DFT results

SbTe$_2$Y$_3$ (P$\bar{3}$m1) by r2SCAN+rVV10 -> optical absorption per unit volume of a small spherical particle in water between 400 and 700 nm 13 μm²/μm³, optical absorption per unit volume of a small spherical particle in water between 700 and 1350 nm 22 μm²/μm³